Q: What does DFT (PBE) give for In₄La₃Ge (I4/mcm)?
A: The cell volume (32 atoms) is 922.2 Å³.

Q: What does r2SCAN+rVV10 give for NaBiSe2 (I41/amd)?
A: The volume of the conventional unit cell is 414.6 Å³ and the number of formula units Z is 4.

Task: estimate the mBEEF result for LiLaO2 (P4/nmm).
Answer: volume of the conventional unit cell 114.1 Å³ and number of formula units Z 2

Task: estimate the r2SCAN meta-GGA result for Bi24O37 (P1).
Answer: unit cell volume 1045 Å³ and number of formula units Z 1

Task: estimate the AM05 result for MnLiBr₄ (I-4).
Answer: cell volume 368.7 Å³ and number of formula units Z 2

Q: What does DFT (PBEsol) give for PtTcSc₂ (Fm-3m)?
A: The cell volume V is 263.8 Å³ and the number of atoms in the cell is 16.

Q: What does r2SCAN meta-GGA give for Ni₂EuP₂ (I4/mmm)?
A: The conventional cell volume is 146.3 Å³ and the number of atoms in the cell is 10.

Q: What does PET-OMat-S (machine-learned potential) give for SnCdMg₃O₆ (R3m)?
A: The unit cell volume (hexagonal axes, Z = 3) is 456.0 Å³ and the volume per atom is 13.82 Å³.

Q: What does PET-MAD-S 1.6 (machine-learned potential) give for trigermanium tetranitride (Ge₃N₄) (I-43d)?
A: The unit-cell volume is 314.6 Å³, the number of formula units Z is 4 and the volume per atom is 11.24 Å³.

Task: estimate the PBEsol+D3 result for C₁₄H₁₀N₂ (P2₁/c).
Answer: unit-cell volume 445.0 Å³, number of formula units Z 2 and volume per atom 8.558 Å³

Task: estimate the PET-OMat-S (machine-learned potential) result for Cd₉Y₂Ce (Immm).
Answer: cell volume (Z = 2) 571.4 Å³

Task: estimate the DFT (PBEsol) result for Bi₂GeN (P6₃/mmc).
Answer: conventional cell volume 167.2 Å³, number of atoms in the cell 8 and volume per atom 20.90 Å³